Computed values

According to HSE06+D3, AsS3F (Pc, no. 7) has a cell volume V (Z = 2) of 254.0 Å³.
According to r2SCAN+rVV10, C18H18ClNOS (P-1, no. 2) has a unit cell volume (80 atoms) of 775.2 Å³ and a volume per atom of 9.690 Å³.
According to r2SCAN, L10 MnGa (P4/mmm, no. 123) has a volume of the unit cell (Z = 1) of 27.17 Å³.
According to r2SCAN, Ca2AuSi2 (Immm, no. 71) has a conventional cell volume of 213.6 Å³ and a number of atoms in the cell of 10.